DFT results

| Compound | Symmetry | Functional | Remark | Result |
|---|---|---|---|---|
| Ti<sub>2</sub>Co<sub>8</sub>Zn<sub>3</sub>InGa<sub>2</sub> | I4/mmm | r²SCAN+rVV10 | doubtful: it includes the strain energy of another functional's geometry | heat of formation -0.16 eV atom⁻¹ |
| Ti2Mn3Co | R-3m | r²SCAN | - | local magnetic moment on Ti -1.24 μB; local magnetic moment on Mn 3.03 μB; local magnetic moment on Co 1.49 μB |